DFT results

- InAlSnF$_{6}$ in Cm, free carriers (electrons): HSE06+SOC Seebeck coefficient S at T = 600 K and doping concentration 1e+18 cm⁻³ -642 μV K⁻¹, Seebeck coefficient S at T = 600 K and doping concentration 1e+19 cm⁻³ -445 μV K⁻¹, Seebeck coefficient S at T = 600 K and doping concentration 1e+20 cm⁻³ -257 μV K⁻¹, Seebeck coefficient S at T = 600 K and doping concentration 1e+21 cm⁻³ -119 μV K⁻¹
- δ′-NbN in P63/mmc, holes: r2SCAN+SOC (remark: The undoped crystal's own electrons and holes change the coefficient by 10 μV/K or more up to 10²¹ per cm³ at 300 K, up to 10²¹ at 600 K and up to 10²¹ at 900 K, and the second set's often at heavier doping and lower temperature too. Those values hang on the overlap, and on giving electrons and holes the same relaxation time. r2SCAN can close a real gap. HSE06 gives these bands no gap) Seebeck coefficient S at T = 600 K and doping concentration 1e+18 cm⁻³ 12 μV K⁻¹, Seebeck coefficient S at T = 600 K and doping concentration 1e+19 cm⁻³ 12 μV K⁻¹, Seebeck coefficient S at T = 600 K and doping concentration 1e+20 cm⁻³ 12 μV K⁻¹, Seebeck coefficient S at T = 600 K and doping concentration 1e+21 cm⁻³ 14 μV K⁻¹
- Ca$_{2}$MgSbN in P4/mmm, holes: r2SCAN+SOC (remark: The undoped crystal's own electrons and holes change the coefficient by 10 μV/K or more up to 10¹⁹ per cm³ at 300 K, up to 10¹⁹ at 600 K and up to 10²⁰ at 900 K, and the second set's often at heavier doping and lower temperature too. Those values hang on the gap, and on giving electrons and holes the same relaxation time. r2SCAN usually makes a gap too narrow. HSE06 gives these bands a gap of 0.05 eV) Seebeck coefficient S at T = 600 K and doping concentration 1e+18 cm⁻³ 37 μV K⁻¹, Seebeck coefficient S at T = 600 K and doping concentration 1e+19 cm⁻³ 91 μV K⁻¹, Seebeck coefficient S at T = 600 K and doping concentration 1e+20 cm⁻³ 89 μV K⁻¹
- Bi$_{2}$MgPtO$_{6}$ in P2$_{1}$/c, free carriers (electrons): HSE06+SOC Seebeck coefficient S at T = 600 K and doping concentration 1e+18 cm⁻³ -645 μV K⁻¹, Seebeck coefficient S at T = 600 K and doping concentration 1e+19 cm⁻³ -447 μV K⁻¹, Seebeck coefficient S at T = 600 K and doping concentration 1e+20 cm⁻³ -256 μV K⁻¹, Seebeck coefficient S at T = 600 K and doping concentration 1e+21 cm⁻³ -101 μV K⁻¹
- BaCu$_{2}$S$_{2}$ in I4/mmm, free carriers (electrons): r2SCAN+SOC (remark: The undoped crystal's own electrons and holes change the coefficient by 10 μV/K or more up to 10¹⁹ per cm³ at 900 K, and the second set's often at heavier doping and lower temperature too. Those values hang on the gap, and on giving electrons and holes the same relaxation time. r2SCAN usually makes a gap too narrow. HSE06 gives these bands a gap of 1.45 eV) Seebeck coefficient S at T = 600 K and doping concentration 1e+18 cm⁻³ -504 μV K⁻¹, Seebeck coefficient S at T = 600 K and doping concentration 1e+19 cm⁻³ -315 μV K⁻¹, Seebeck coefficient S at T = 600 K and doping concentration 1e+20 cm⁻³ -145 μV K⁻¹
- hexagonal barium titanate in P6$_{3}$/mmc, holes: HSE06+SOC Seebeck coefficient S at T = 600 K and doping concentration 1e+18 cm⁻³ 737 μV K⁻¹, Seebeck coefficient S at T = 600 K and doping concentration 1e+19 cm⁻³ 539 μV K⁻¹, Seebeck coefficient S at T = 600 K and doping concentration 1e+20 cm⁻³ 344 μV K⁻¹, Seebeck coefficient S at T = 600 K and doping concentration 1e+21 cm⁻³ 174 μV K⁻¹
- TiGeO$_{4}$ in Cmmm, free carriers (electrons): HSE06+SOC Seebeck coefficient S at T = 600 K and doping concentration 1e+18 cm⁻³ -535 μV K⁻¹, Seebeck coefficient S at T = 600 K and doping concentration 1e+19 cm⁻³ -339 μV K⁻¹, Seebeck coefficient S at T = 600 K and doping concentration 1e+20 cm⁻³ -160 μV K⁻¹, Seebeck coefficient S at T = 600 K and doping concentration 1e+21 cm⁻³ -63 μV K⁻¹
- Sr$_{2}$Ca$_{2}$As$_{2}$O in I4/mmm, holes: r2SCAN+SOC Seebeck coefficient S at T = 600 K and doping concentration 1e+18 cm⁻³ 594 μV K⁻¹, Seebeck coefficient S at T = 600 K and doping concentration 1e+19 cm⁻³ 396 μV K⁻¹, Seebeck coefficient S at T = 600 K and doping concentration 1e+20 cm⁻³ 210 μV K⁻¹, Seebeck coefficient S at T = 600 K and doping concentration 1e+21 cm⁻³ 77 μV K⁻¹
- SrBiO$_{3}$ in C2/c, free carriers (electrons): HSE06+SOC Seebeck coefficient S at T = 600 K and doping concentration 1e+18 cm⁻³ -527 μV K⁻¹, Seebeck coefficient S at T = 600 K and doping concentration 1e+19 cm⁻³ -332 μV K⁻¹, Seebeck coefficient S at T = 600 K and doping concentration 1e+20 cm⁻³ -153 μV K⁻¹, Seebeck coefficient S at T = 600 K and doping concentration 1e+21 cm⁻³ -56 μV K⁻¹
- Mg$_{2}$ZnSe$_{2}$S in Cmc2$_{1}$, free carriers (electrons): r2SCAN+SOC Seebeck coefficient S at T = 600 K and doping concentration 1e+18 cm⁻³ -387 μV K⁻¹, Seebeck coefficient S at T = 600 K and doping concentration 1e+19 cm⁻³ -198 μV K⁻¹, Seebeck coefficient S at T = 600 K and doping concentration 1e+20 cm⁻³ -63 μV K⁻¹
- K3BaCu7S6 in C2/m, holes: HSE06+SOC Seebeck coefficient S at T = 600 K and doping concentration 1e+18 cm⁻³ 644 μV K⁻¹, Seebeck coefficient S at T = 600 K and doping concentration 1e+19 cm⁻³ 447 μV K⁻¹, Seebeck coefficient S at T = 600 K and doping concentration 1e+20 cm⁻³ 254 μV K⁻¹, Seebeck coefficient S at T = 600 K and doping concentration 1e+21 cm⁻³ 85 μV K⁻¹
- hexagonal sodium bismuthide in P6$_{3}$/mmc, holes: r2SCAN+SOC (remark: The undoped crystal's own electrons and holes change the coefficient by 10 μV/K or more up to 10¹⁹ per cm³ at 300 K, up to 10²⁰ at 600 K and up to 10²⁰ at 900 K, and the second set's often at heavier doping and lower temperature too. Those values, of which some even have their sign reversed, hang on the gap, and on giving electrons and holes the same relaxation time. r2SCAN can close a real gap) Seebeck coefficient S at T = 600 K and doping concentration 1e+18 cm⁻³ -45 μV K⁻¹, Seebeck coefficient S at T = 600 K and doping concentration 1e+19 cm⁻³ 37 μV K⁻¹, Seebeck coefficient S at T = 600 K and doping concentration 1e+20 cm⁻³ 172 μV K⁻¹, Seebeck coefficient S at T = 600 K and doping concentration 1e+21 cm⁻³ 83 μV K⁻¹
- AgMg2AlS4 in I-42m, holes: HSE06+SOC Seebeck coefficient S at T = 600 K and doping concentration 1e+18 cm⁻³ 780 μV K⁻¹, Seebeck coefficient S at T = 600 K and doping concentration 1e+19 cm⁻³ 582 μV K⁻¹, Seebeck coefficient S at T = 600 K and doping concentration 1e+20 cm⁻³ 384 μV K⁻¹, Seebeck coefficient S at T = 600 K and doping concentration 1e+21 cm⁻³ 190 μV K⁻¹
- Sr$_{3}$MoO$_{6}$ in C2/m, holes: r2SCAN+SOC Seebeck coefficient S at T = 600 K and doping concentration 1e+18 cm⁻³ 790 μV K⁻¹, Seebeck coefficient S at T = 600 K and doping concentration 1e+19 cm⁻³ 592 μV K⁻¹, Seebeck coefficient S at T = 600 K and doping concentration 1e+20 cm⁻³ 397 μV K⁻¹, Seebeck coefficient S at T = 600 K and doping concentration 1e+21 cm⁻³ 218 μV K⁻¹
- KGaH4 in Pnma, electrons: r2SCAN+SOC Seebeck coefficient S at T = 600 K and doping concentration 1e+18 cm⁻³ -725 μV K⁻¹, Seebeck coefficient S at T = 600 K and doping concentration 1e+19 cm⁻³ -526 μV K⁻¹, Seebeck coefficient S at T = 600 K and doping concentration 1e+20 cm⁻³ -329 μV K⁻¹, Seebeck coefficient S at T = 600 K and doping concentration 1e+21 cm⁻³ -138 μV K⁻¹
- AgCuCdGeSe4 in I-4, holes: HSE06+SOC Seebeck coefficient S at T = 600 K and doping concentration 1e+18 cm⁻³ 611 μV K⁻¹, Seebeck coefficient S at T = 600 K and doping concentration 1e+19 cm⁻³ 415 μV K⁻¹, Seebeck coefficient S at T = 600 K and doping concentration 1e+20 cm⁻³ 234 μV K⁻¹, Seebeck coefficient S at T = 600 K and doping concentration 1e+21 cm⁻³ 105 μV K⁻¹